r2SCAN meta-GGA predicts that TlZrS2 (space group P63/mmc) has a unit cell volume (Z = 2) of 193.4 Å³.
r2SCAN meta-GGA predicts that Cd2CoO4 (space group Fddd) has a unit cell volume of 745.9 Å³, a number of atoms in the cell of 56 and a volume per atom of 13.32 Å³.